compound  space group  theory  σSH (r2SCAN) [ħ/e S/cm]  SHC for spin along the spin-current direction (r2SCAN) [ħ/e S/cm]
trigonal AsBiPb  P3m1, No. 156  r2SCAN, intrinsic part, bands filled at 300 K  768  377